First-principles data

- CaAlNi$_{4}$ (space group F$\bar{4}$3m), on the lattice of CaMgNi4: PBEsol density of states N(E) averaged over approximately E$_{F}$ ± 0.2 eV 0.798 states/eV per atom